Calculated properties

We ran PBEsol on Au2InAlS2Se2 [C2] and found that its volume of the unit cell is 380.5 Å³ and its number of formula units Z is 2.
When GaVSi2 [R3m] is calculated with LDA, the volume of the unit cell (hexagonal axes, Z = 3) is 169.3 Å³.
We ran r2SCAN+D3 on tetragonal potassium azide and found that its volume of the unit cell (16 atoms) is 254.6 Å³.
When KLi3O2 [Pn-3m] is calculated with r2SCAN, the volume of the unit cell is 155.2 Å³ and the number of atoms in the cell is 12.
When GdPt5Al2 [I4/mmm] is calculated with HSE06, the volume of the unit cell (Z = 2) is 254.2 Å³.
When MgLaGa4 [F-43m] is calculated with HSE06, the volume of the unit cell (24 atoms) is 500.5 Å³.
We ran PET-OMat-S (machine-learned potential) on ZrHg3 [Pm-3m] and found that its volume of the unit cell is 88.26 Å³, its number of atoms in the cell is 4 and its volume per atom is 22.06 Å³.
When MgHg2S3 [Cmc2_1] is calculated with SevenNet-0 (machine-learned potential), the volume of the unit cell (Z = 4) is 618.7 Å³.